Simulation summary

r2SCAN meta-GGA run on ScMgGa2 in Amm2 finished: cell volume = 157.5 Å³, number of atoms in the cell = 8, volume per atom = 19.69 Å³
r2SCAN meta-GGA run on Ti-Pd-Ag compound Ti3Pd12Ag in P4/mmm finished: volume of the conventional unit cell (16 atoms) = 239.4 Å³, volume per atom = 14.96 Å³
r2SCAN meta-GGA run on Zr6CoSb2 (zirconium cobalt antimonide) in P-62m finished: cell volume V (9 atoms) = 191.2 Å³
r2SCAN meta-GGA run on V-Cu-Sn compound VCuSn2 in P4/nmm finished: volume of the conventional unit cell = 149.0 Å³, number of atoms in the cell = 8
r²SCAN+rVV10 run on La2MgCBi in P4/mmm finished: volume of the unit cell (5 atoms) = 126.0 Å³
MACE-MPA-0 (machine-learned potential) run on Ti5Ni3Si8 (titanium nickel silicide) in Pm finished: unit cell volume = 218.9 Å³, number of atoms in the cell = 16
r2SCAN meta-GGA run on Ta-Ni-Rh-Pt compound TaNiRhPt in I-4m2 finished: unit cell volume = 113.3 Å³, number of formula units Z = 2
MACE-MPA-0 (machine-learned potential) run on Sn3P4 (tin phosphide) in P-43m finished: cell volume = 180.4 Å³, number of formula units Z = 1
PET-MAD-S 1.6 (machine-learned potential) run on wurtzite zinc telluride in P6_3mc finished: unit cell volume (Z = 2) = 114.1 Å³, volume per atom = 28.52 Å³
optB88-vdW run on TeSe2 in C2 (remark: doubtful: it relaxed to a cell whose proportions differ from the given one's by over 8%) finished: cell volume (6 atoms) = 175.3 Å³
vdW-DF-cx run on TiTaSnSe6 (titanium tantalum tin selenide) in P3m1 finished: cell volume V = 204.4 Å³, number of formula units Z = 1
PET-OMat-S (machine-learned potential) run on rock-salt AlP in Fm-3m finished: cell volume = 129.8 Å³, number of formula units Z = 4, volume per atom = 16.22 Å³
HISS run on MgCdGe2P3As in P1 finished: cell volume = 180.2 Å³, number of formula units Z = 1
r²SCAN+rVV10 run on CaLaSb4 (calcium lanthanum antimonide) in Cmmm finished: cell volume V (12 atoms) = 392.5 Å³
r²SCAN+rVV10 run on BiScSnO6 (bismuth scandium tin oxide) in P321 finished: conventional cell volume = 332.6 Å³, number of atoms in the cell = 27
r2SCAN meta-GGA run on Co-Pt compound Co3Pt in C2/m finished: cell volume = 97.12 Å³, number of atoms in the cell = 8
PET-OMAD-S (machine-learned potential) run on ordered Ge0.25Si0.75 in R3m finished: unit cell volume (hexagonal axes) = 247.2 Å³, number of atoms in the cell = 12
DFT (PBEsol) run on In2GaAl2N5 (indium gallium aluminum nitride) in Imm2 finished: volume of the conventional unit cell = 248.9 Å³, number of formula units Z = 2, volume per atom = 12.44 Å³
DFT (PBEsol) run on Pd-Sn compound PdSn2 in Fm-3m finished: volume of the unit cell (Z = 4) = 267.6 Å³
r2SCAN meta-GGA run on KNaLi2S2 in P4mm finished: unit cell volume (6 atoms) = 118.5 Å³
r2SCAN meta-GGA run on ordered AlP0.5As0.5 in P-4m2 finished: unit cell volume (8 atoms) = 173.5 Å³, volume per atom = 21.68 Å³
PET-MAD-S 1.6 (machine-learned potential) run on NbTiO4 (niobium titanium oxide) in Pmn2_1 finished: unit-cell volume (Z = 2) = 133.0 Å³
DFT-LDA run on Cd5HgTe6 (cadmium mercury telluride) in P3m1 finished: unit cell volume = 403.5 Å³, number of atoms in the cell = 12
r2SCAN meta-GGA run on La-Ir-In compound LaIr2In2 in P4/nmm finished: cell volume = 222.2 Å³, number of formula units Z = 2